nickel platinum germanide (Ni₁₄PtGe) (Amm2)
functional: r²SCAN
minimum Ni–Ni interatomic distance: 2.44 angstrom
nearest-neighbour Ni–Pt distance: 2.50 angstrom
nearest-neighbour Pt–Ge distance: 2.50 angstrom

CSY₄ (P2/m)
functional: r²SCAN
nearest-neighbour Y–C distance: 2.46 angstrom
nearest-neighbour Y–S distance: 2.70 angstrom

K3RhCl6 (P21/c)
functional: r2SCAN+rVV10
nearest-neighbour Rh–Cl distance: 2.34 angstrom
nearest-neighbour K–Cl distance: 2.98 angstrom

CoO₃PScSr₂ (P4/nmm)
functional: r²SCAN
nearest-neighbour Sc–O distance: 1.99 angstrom
nearest-neighbour Co–P distance: 2.25 angstrom
nearest-neighbour Sr–O distance: 2.42 angstrom

Hf-Cu-Ag compound Hf₂Cu₃Ag (P4mm)
functional: r²SCAN
minimum Cu–Cu interatomic distance: 2.64 angstrom
nearest-neighbour Hf–Cu distance: 2.68 angstrom
nearest-neighbour Cu–Ag distance: 2.71 angstrom

O₉Sb₃Y (Cmcm)
functional: r²SCAN
nearest-neighbour Sb–O distance: 1.92 angstrom
nearest-neighbour Y–O distance: 2.34 angstrom

Rh-Pt-In compound RhPt₄In (C2/m)
functional: r²SCAN
minimum Pt–Pt interatomic distance: 2.73 angstrom
nearest-neighbour Rh–Pt distance: 2.78 angstrom
nearest-neighbour Rh–In distance: 2.79 angstrom

Ga(HF2)F2 (C2/c)
functional: r2SCAN+rVV10
nearest-neighbour H–F distance: 1.14 angstrom
nearest-neighbour Ga–F distance: 1.87 angstrom

W-Rh-Zn compound WRhZn (P4/nmm)
functional: r²SCAN
nearest-neighbour Rh–Zn distance: 2.62 angstrom
nearest-neighbour W–Rh distance: 2.68 angstrom

NiAuO2 (P63/mmc)
functional: r2SCAN+U
nearest-neighbour Ni–O distance: 1.99 angstrom
nearest-neighbour Au–O distance: 2.00 angstrom

C₆Cs₂N₉Na (P6₃/m)
functional: r²SCAN
nearest-neighbour C–N distance: 1.17 angstrom
nearest-neighbour Na–N distance: 2.47 angstrom
nearest-neighbour Cs–N distance: 3.25 angstrom

LaYCuSi3 (Fmmm)
functional: r²SCAN
nearest-neighbour Cu–Si distance: 2.28 angstrom
nearest-neighbour Y–Si distance: 3.12 angstrom
nearest-neighbour La–Si distance: 3.16 angstrom